First-principles data

Slack's formula on r²SCAN's elastic constants gives Sc3AlO6 [R-3] a κ_lat at 300 K from Slack's equation of 11.0 W m⁻¹ K⁻¹.

Slack's formula on r²SCAN's elastic constants gives BaAs [P-62m] a κ_lat at 300 K from Slack's equation of 1.71 W m⁻¹ K⁻¹.

Slack's formula on r²SCAN's elastic constants predicts that Ta12MoO33 [C2] has a κ_lat at 300 K from Slack's equation of 2.9 W m⁻¹ K⁻¹.